DFT results

| crystal | symmetry | case | functional | result |
|---|---|---|---|---|
| RbLiZnPo₂ | #119 | - | r2SCAN shifted to the HSE06 gap with spin–orbit coupling | ordinary index no at 589 nm (E ⊥ c) 3.22; index of refraction along c at a wavelength of 589 nm 2.94 |
| BaZrO3 | I4/mcm | N on O's site, site 4a at 0 0 0.25, in the growth that favours it most | r2SCAN with HSE06 band edges | defect formation energy ΔHD,q (q = +3, EF = EV) -2.23 eV; defect formation energy ΔHD,q (q = 0, EF = EV) 1.89 eV; defect formation energy ΔHD,q (q = -1, EF = EV) 3.78 eV |
| Hf3NbC4 | Pm-3m | - | r2SCAN meta-GGA | D_calc 11.56 g/cm3; energy above the convex hull of competing phases 9 meV atom⁻¹; E_coh 7.98 eV/atom; electronic density of states at the Fermi level N(EF) 0.19 per eV per atom |
| Fr₂AgCl₄ | #123 | - | HSE06 hybrid DFT | calculated bandgap energy 1.71 eV |
| CaLaMnMoO₆ | #7 | - | HSE06 hybrid DFT | maximum absolute local magnetic moment on Mn (atomic-sphere integration) 4.14 μ_B; maximum absolute local magnetic moment on Mo (atomic-sphere integration) 0.50 μ_B |
| Ba₂AgGa₇ | #115 | - | r2SCAN meta-GGA | resistivity–mean free path product along the worst axis 38.8 ×10⁻¹⁶ Ω m² |
| ordered Ga₀.₈Al₀.₂P | #119 | at 1.5 gigapascals | DD-r2SCANH | calculated Eg (direct) 2.307 eV; median optical excitation energy 5.531 eV |
| Sr₅(AsO₄)₃F | #176 | - | r2SCAN meta-GGA | total (electronic + ionic) dielectric constant 9.6 |
| RbAg2F4 | Fddd | - | r2SCAN meta-GGA | calculated bandgap energy 0.00 eV |
| TaNb₂B₄ (010) | #71 | - | r2SCAN meta-GGA | surface energy per unit area 3.20 J/m² |
| Dy4ScS7 | C2/m | - | r2SCAN+rVV10 | volume per atom 21.7 A^3/atom |
| Bi₇MoSi₈O₂₈ | #1 | - | r2SCAN meta-GGA | enthalpy of formation -2.26 eV/atom |
| Tl2P2S6 | Immm | - | HSE06 hybrid DFT | calculated bandgap energy 2.73 eV |
| RbPd₂O₃ | #166 | - | r2SCAN with spin–orbit coupling | spin-orbit-induced spin splitting in the valence band 0.00 meV; coefficient α of the SOC-induced valence-band spin splitting 0.00 eV Å; energy separation of the spin-split conduction bands 0.00 meV; conduction-band spin-splitting constant α 0.00 eV Å |
| VO(H₂PO₄)₂ | #130 | - | r2SCAN+U | mean combined spin moment of each V atom and the polarization it induces 1 μ_B |
| Zr₄RhPd | #124 | - | r2SCAN meta-GGA | L* (CIELAB colour) 82; a* value -1; CIE b* 6; CIELAB chroma C* 6 |